Crystal, Space group, Case, lab value, Method, Remark, Result
RhNi2Te4, "Imma, no. 74", -, -, r²SCAN, -, real part of the relative permittivity at 633 nm -0.75; imaginary part of the dielectric constant at a wavelength of 633 nm 17
As2Se3, C2/m, -, -, HSE06 + SOC, -, undoped Seebeck coefficient at 600 K in the density-of-states scattering model -850 μV K⁻¹; undoped Seebeck coefficient at 900 K in the density-of-states scattering model -561 μV K⁻¹
HoPO4, I41/amd, -, -, r²SCAN, 4f levels left out, theoretical energy gap 6.88 eV
wurtzite GaAs, P63mc, "Ge on As's site, in the growth that favours it most", -, r2SCAN with HSE06 band edges, -, "defect formation energy ΔHD,q (q = 0, EF = EV) 0.68 eV; defect formation energy ΔHD,q (q = -1, EF = EV) 0.72 eV"
Al3Ni2V, "P4/mmm, no. 123", -, -, SG4, -, atomic volume 12.5 Å³ per atom
Ga2Ca3O6, "I4/mmm, no. 139", -, -, r²SCAN, -, static εr 33.2
La3Se2S, "Immm, no. 71", -, -, r2SCAN+rVV10, -, Im ε_inter at ħω = 0.5 eV 22; Im ε_inter at ħω = 0.75 eV 8.3; Im ε_inter at ħω = 1 eV 4.1; Im ε_inter at ħω = 1.25 eV 2.5; Im ε_inter at ħω = 1.5 eV 2.3; Im ε_inter at ħω = 2 eV 1.9
Mg2AlO5B, "Pbam, no. 55", -, -, r²SCAN, -, one-dimensional r.m.s. amplitude of vibration of magnesium atoms at 0 K 0.047 Å; one-dimensional r.m.s. amplitude of vibration of aluminum atoms at 0 K 0.043 Å; one-dimensional r.m.s. amplitude of vibration of boron atoms at 0 K 0.049 Å; one-dimensional r.m.s. amplitude of vibration of oxygen atoms at 0 K 0.050 Å
HfTi2SnC, P4/mmm, -, -, r²SCAN, -, C_abs/V of a small sphere in water (400–700 nm) 12 μm²/μm³; C_abs/V of a small sphere in water (700–1350 nm) 5.7 μm²/μm³
SnNb4Sc4Ge3, "I4mm, no. 107", -, -, r2SCAN+rVV10, -, mean density of states in a window of roughly ±0.4 eV centred on EF 0.724 states/eV per atom
In2Al3P4Sb, Imm2, -, -, WC, -, hole conductivity effective mass (directional harmonic mean) 0.341 m_e
chalcopyrite ZnGeAs2, -, +2.4% biaxial strain in the (001) plane, "unstrained ZnGeAs2 (chalcopyrite, I-42d): a = 5.67 Å (X-ray diffraction), density = 5.32 g/cm³", r²SCAN, -, lattice parameter a 5.809 Å; c lattice constant 10.95 Å; calculated density 5.174 g/cm^3; average nearest-neighbor distance ⟨dNN⟩ 2.463 Å; distance from germanium to the closest atom in its first coordination shell 2.458 Å; maximum first-shell bond length around germanium 2.458 Å
Sr2Au4AlGe3, P-4m2, -, -, r²SCAN, -, 4d-projected local density of states at the Fermi level per eV per strontium atom 0.37; 5d-projected local density of states at the Fermi level per eV per gold atom 0.12; 3p-projected local density of states at the Fermi level per eV per aluminum atom 0.39; 4s-projected local density of states at the Fermi level per eV per germanium atom 0.054; 4p-projected local density of states at the Fermi level per eV per germanium atom 0.47
BiTb2Tl3Se6, "C2/m, no. 12", -, -, r2SCAN+rVV10, 4f levels left out, energy above the hull (EAH) 2 meV atom⁻¹; calculated density 7.71 g/cm^3; formation energy per atom including spin-orbit coupling -1.187 eV per atom
BaSiO3(001) [P212121]/HfZrO4(110) [P-1] [baddeleyite (110)] junction, -, -, -, r2SCAN+rVV10 with HSE06 band edges, -, valence band offset Ev(BaSiO3) − Ev(HfZrO4) -1.13 eV; conduction band offset Ec(BaSiO3) − Ec(HfZrO4) -0.04 eV
MnBeO2, "I-42d, no. 122", "temperature: 300, grain: 20", -, r2SCAN+U, -, four-phonon scattering fraction for heat-carrying modes at 300 K from the Boltzmann transport equation with r2SCAN+U 5.9 %; MFP above which phonons contribute half of κL at 300 K from the Boltzmann transport equation with r²SCAN+U 100.1 nm
galena (PbS), "Fm-3m, no. 225", substitutional F impurity at the S site, -, r2SCAN+rVV10 with HSE06 band edges, further charges may be stable, (+/0) thermodynamic transition level above the valence band edge 0.80 eV; donor ionization energy (+/0) 0.00 eV
AuPd, "R-3m, no. 166", 4 + 4 superlattice, -, r²SCAN, -, atomic volume 16.4 Å³ per atom
GaFe2C, "P-6m2, no. 187", -, -, GGA-PBEsol, -, formation enthalpy -0.13 eV per atom
SrN2I2, "C2/m, no. 12", -, -, r2SCAN shifted to the HSE06 gap + SOC, -, refractive index in the long-wavelength limit 1.72; high-frequency dielectric constant ε∞ 2.94; refractive index at a wavelength of 589 nm 1.75; long-wavelength birefringence 0.074; birefringence at a wavelength of 589 nm 0.079; Abbe number Vd 27
MnNa6Te4 (11-20), "P63mc, no. 186", "top layer Na (out of NaTe), then Te (out of NaTe) and Na", -, r2SCAN+rVV10, -, out-of-plane displacement of outer sodium atoms (positive away from the slab centre) -0.14 Å
CoCN2, "P63/mmc, no. 194", -, -, HSE06, -, minimum optical phonon frequency ω_min at the Γ point (imaginary modes negative) 77.78 cm⁻¹
Na2CuAsS4, I-42m, on the lattice of Na2CuSbS4, -, GGA-PBEsol, -, minimum optical phonon frequency ω_min at the Γ point (imaginary modes negative) 75.08 cm⁻¹
CrV7, "I4/mmm, no. 139", -, -, r²SCAN, -, reflectivity at 450 nm 52 %; reflectivity at 550 nm 56 %; reflectivity at 633 nm 53 %; reflectivity at 650 nm 53 %